{"formula": "Ca5AlTi3NbSi5O25", "sg": "P-1", "xc": "r²SCAN", "E_above_hull [meV/atom]": 3, "E_coh per atom [eV/atom]": 6.51, "mass per unit volume [g/cm³]": 3.63}
{"formula": "V₃SnO₈", "sg": "P1", "xc": "PBEsol+U", "highest polar longitudinal optical phonon frequency [cm^-1]": 775}
{"formula": "Bi₂PdY₆", "sg": "P-62m", "xc": "r²SCAN+rVV10", "spontaneous magnetization [T]": 0.20, "spin polarisation at the Fermi level [%]": 24}
{"formula": "Li2CrO4", "sg": "R-3", "xc": "r²SCAN", "G-modulus [GPa]": 18, "Young modulus [GPa]": 47}
{"formula": "ZnK₃B₅O₁₀", "sg": "P2₁/c", "xc": "r²SCAN", "conduction-band effective mass at 2° from the c axis [m0]": 0.54, "conduction-band effective mass normal to that direction [m0]": 0.60}
{"formula": "LuBiO4", "sg": "C2/c", "xc": "r²SCAN", "G-modulus [GPa]": 58.1, "Young modulus [GPa]": 154, "ν": 0.33, "mass per unit volume [g/cm³]": 9.75, "inverse volume compressibility [GPa]": 146, "universal anisotropy index (5G_V/GR + KV/KR − 6)": 1.3}
{"formula": "zinc-blende BP", "sg": "F-43m", "case": "C substituting for P", "xc": "r²SCAN with HSE06 band edges", "trap level Et − Ev (0/1−) [eV]": 0.10, "trap depth Ec − Et (0/1−) [eV]": 1.86}
{"formula": "TiTaGaN", "sg": "P-6m2", "xc": "r²SCAN", "Drude plasma energy ħΩ_p [eV]": 4.29, "rms band velocity at the Fermi level [×10⁵ m/s]": 4.44, "ρ0λ product [×10⁻¹⁶ Ω m²]": 12.4, "minimum unscreened plasma frequency [eV]": 2.46, "largest principal value of ωp [eV]": 4.96, "ρλ along the most favorable axis [×10⁻¹⁶ Ω m²]": 9.41}
{"formula": "Al₂Au₄Sr₃", "sg": "C2/m", "xc": "r²SCAN", "bare Drude plasma energy [eV]": 3.32, "minimum principal-axis bare plasma energy ħω_p,min [eV]": 2.54, "lowest plasmon energy [eV]": 8.43, "negative of the ratio of the real to the imaginary part of the permittivity at 633 nm": 0.45, "opaque-surface solar absorptance α_sol [%]": 38, "T_lum (film thickness 10 nm) [%]": 35}
{"formula": "Ta₂TiSe₄S₂", "sg": "P3m1", "xc": "r²SCAN+rVV10", "PDOS(EF) of titanium 3d orbitals per eV per atom of Ti": 1.13, "PDOS(EF) of tantalum 5d orbitals per eV per atom of Ta": 0.79, "PDOS(EF) of selenium 4p orbitals per eV per atom of Se": 0.12, "PDOS(EF) of sulfur 3p orbitals per eV per atom of S": 0.084}
{"formula": "CuCs₂H₄F₁₀", "sg": "P2₁/c", "xc": "r²SCAN", "average QTAIM atomic volume of Cs [Å^3]": 34.5, "average QTAIM atomic volume of Cu [Å^3]": 6.3, "average QTAIM atomic volume of H [Å^3]": 1.0, "average QTAIM atomic volume of F [Å^3]": 16.3}
{"formula": "monoclinic HfO₂", "case": "defect pair of Ca substituting for Hf and interstitial H", "xc": "HSE", "spin magnetic moment in the -1 charge state [Bohr magnetons]": 0, "spin magnetic moment in the -3 charge state [Bohr magnetons]": 0}